* Ba3SrIr2O9 [No. 164]: r2SCAN meta-GGA local magnetic moment on Ir 0.82 μ_B
* TlZnSbCl6 [No. 149]: r²SCAN+rVV10 electron eff. mass (ab plane) 1.2 m_0, electron effective mass along the c axis 1.0 m_0
* MoO3·H2O [No. 1]: r²SCAN+rVV10 theoretical density 3.55 g/cm3, energy above the convex hull of competing phases 22 meV/atom, E_coh 4.79 eV atom⁻¹ [lab value: H2MoO4 (phase not stated): density 3.112 g/cm³]
* K3InCl6 [No. 14]: r²SCAN+rVV10 band gap pressure coefficient 55.5 meV/GPa, calculated hydrostatic deformation potential of the gap (dE_g/dlnV) -1.20 eV, calculated dE_g^dir/d ln V -1.20 eV, bulk modulus of elasticity 21.5 GPa
* Sn2Ge2SeTe3 [No. 8]: r2SCAN meta-GGA shortest center-to-vertex distance in the Sn coordination polyhedron 2.854 angstrom, longest Sn bond length in the first coordination shell 3.347 angstrom
* Ag4ZnCuAl2 [Cmmm], on the lattice of Pd4ZnCuAl2: r2SCAN meta-GGA frequency of the lowest Γ-point optical mode (negative values denote imaginary frequencies) -64.54 1/cm
* CsSmTiS4 [No. 11]: r²SCAN+rVV10 (remark: 4f levels left out) energy above the ground-state hull 21 meV/atom, theoretical density 3.83 g/cm3
* MnFeSi2O6 [C2/c]: r²SCAN+U Vzz(Si) -2.59 ×10²¹ V/m², silicon electric field gradient (EFG) asymmetry parameter 0.23